We ran SevenNet-l3i5 (machine-learned potential) on a neutral vacancy on the Bi sublattice (V$_{Bi}$) in InSnBi [P3m1] (27-atom simulation cell, with respect to the elemental phases) and found that its formation energy is -0.06 eV.

When a neutral Nb-on-Ta antisite (Nb$_{Ta}$) in ordered Ta$_{0.5}$Nb$_{0.5}$W$_{3}$ [P4/mmm] (32-atom simulation cell, with respect to the elemental phases) is calculated with HSE06 (remark: doubtful: it includes the strain energy of another functional's geometry), the formation energy is 0.09 eV.

We ran PBEsol on a neutral vacancy on the Au sublattice (V$_{Au}$) (site 4 of 5) in Sr$_{2}$Au$_{7}$Zn [P$\bar{4}$m2] (30-atom simulation cell, with respect to the elemental phases) and found that its formation energy is 0.67 eV.

We ran SG4 on a neutral vacancy on the Rh sublattice (V$_{Rh}$) in TiRhCu$_{4}$ [F$\bar{4}$3m] (24-atom simulation cell, with respect to the elemental phases) and found that its formation energy is 2.76 eV.

We ran r2SCAN on a neutral vacancy on the O sublattice (V$_{O}$) in TaNb$_{29}$O$_{31}$ [P4] (O-rich) and found that its formation energy is 0.72 eV.

When a neutral vacancy on the Cu sublattice (V$_{Cu}$) in Y$_{3}$CuO [Cmcm] (30-atom simulation cell, with respect to the elemental phases) is calculated with BEEF-vdW (remark: doubtful: it includes the strain energy of another functional's geometry), the formation energy is 1.29 eV.

We ran r2SCAN on a neutral Cr vacancy in CrP2 [C2/m] (Cr-rich) and found that its formation energy is 3.29 eV.

We ran r2SCAN on a neutral nickel antisite on the antimony site (Ni<sub>Sb</sub>) (site 2 of 3) in CdNiLa<sub>2</sub>Sb<sub>4</sub> [P-4m2] (32-atom supercell, referenced to the pure elements) and found that its formation energy is 1.64 eV.